Calculated properties

Crystal	Symmetry	Theory	Remark	Result
CsOsF6 (caesium hexafluoroosmate(V))	F-43m	DFT-r2SCAN	-	net moment 0.38 μB per atom
BaPbSe2	P4/mmm	DFT-PBEsol	doubtful: the cell and its end members may not have kept one structure	energy of mixing from BaSe and PbSe in the Fm-3m structure 29.61 meV/atom